We ran HSE06 on NbMo2In9 (Fmmm) (remark: another spin order may be lower) and found that its magnetic moment is 1.90 μB per formula unit. We ran r²SCAN on LiPd₂Ga (No. 123) and found that its magnetic moment is 0.00 μB per formula unit. We ran r²SCAN on Y₁₅TiO₁₆(O₂)₈ (No. 8) (remark: the magnetic order is undecided) and found that its magnetic moment per formula unit is 1.00 μB. When SrGdCuSe₂S (No. 63) is calculated with r²SCAN, the magnetic moment per formula unit is 0.00 μB. When Li₂Sc₃Pd₃ (No. 99) is calculated with PBE, the magnetic moment is 0.00 μB/formula unit. We ran LDA on PdFeTe2 (P-3m1) (remark: another spin order may be lower) and found that its magnetic moment is 2.55 μB/formula unit. We ran r²SCAN on Ti₆CuGa (No. 25) (remark: the magnetic order is undecided) and found that its total spin moment is 0.42 μB/formula unit. We ran rev-vdW-DF2 on manganese disulphide (MnS₂) (No. 186) (remark: other calculations of this phase find no net moment) and found that its magnetic moment per formula unit is 2.84 μB.